formula, symmetry, case, functional, remark, result
Ag2GeS3, Cc, -, "a model fitted to full electron-phonon transport (PBEsol, on bands fitted to HSE06's, with spin-orbit coupling)", -, optimal orientation-averaged n-type S²σ from a model fitted to full e-ph matrix elements 6.4 μW/(cm K²)
NiZr(BO3)2, R-3, -, r²SCAN+U, -, D_calc 4.55 g/cm3; decomposition energy (negative if stable) 13 meV/atom
C8H16CoO12, P-1, -, r²SCAN+U+rVV10, -, E above hull 83 meV/atom; D_calc 1.85 g/cm3
rhombohedral NaTlO2(10-14) on top of trigonal SiO2(01-11), -, -, r²SCAN+rVV10, -, shortest nearest-neighbour distance across the interface 1.60 Å
A15 Zr3Hg, -, -, PET-OMAD-S (machine-learned potential), -, G_VRH 54.40 GPa; Hill Young's modulus EH 139.9 GPa; single-crystal elastic constant C11 212.7 GPa; single-crystal elastic constant C12 57.41 GPa; single-crystal elastic constant C44 42.74 GPa; Poisson's ratio from the Hill-averaged bulk and shear moduli 0.286
MgPd3B, P4/mbm, -, r2SCAN, -, cell volume per atom 14.2 Å³ per atom
CH5NO2, Pc, at 2 GPa, r²SCAN+D3(BJ), -, theoretical lowest direct bandgap 4.782 eV
L12 TaCo3, Pm-3m, -, r2SCAN, -, mean-field critical temperature 371 K; Weiss constant θ 371 K; magnon energy bandwidth 419 meV
Zr3GaC2Sb, R3m, -, PBEsol, -, theoretical Eg 0.00 eV
Mg2AuAg, Fm-3m, -, r2SCAN, -, DOS near EF (about ±0.2 eV) 0.260 states/eV per atom; avg. Fermi velocity vF 13.18 10⁵ m/s; free-carrier plasma energy averaged over all directions 8.338 eV; direction-averaged ρλ 9.667 10⁻¹⁶ Ω m²
tetragonal FeNi(100) on top of cubic CoCr2O4(110), -, -, r²SCAN+rVV10, this method failed a lab check: work of separation, interface separation energy 2.07 J m⁻²
C18H12Lu2O14, P-1, -, r²SCAN+rVV10, -, average electron effective mass 3.60 m0
Hg3BeTe4, I-42m, Te vacancy, r²SCAN+rVV10 with HSE06 band edges, further charges may be stable, "E_ZPL (hole capture, initial charge -2) 0.44 eV; reorganisation energy λ for hole capture by a centre of charge -2 0.15 eV; luminescence band maximum for radiative capture of a hole by the defect with charge -2 0.30 eV; FWHM at 300 K of the luminescence from hole capture by a centre of charge -2 0.21 eV"
Sc6Zn5Al, Cmmm, -, r2SCAN, -, shear modulus 50.8 GPa; elastic modulus 126 GPa; Poisson ratio (ν) 0.24; D_calc 4.63 g/cm3; bulk modulus −V(∂P/∂V) 82.0 GPa; universal anisotropy 1.6
Mg2FeAsO6, R3, -, r²SCAN+U, -, B/G ratio 1.85; longitudinal sound velocity vL 8.29 km s⁻¹; transverse elastic wave velocity vt 4.65 km s⁻¹; mean sound velocity vm 5.17 km s⁻¹; Debye temperature 720 K; minimum lattice thermal conductivity 2.1 W/(m·K)
ErCu4Ge2, P42/mnm, -, r2SCAN, -, K0 123 GPa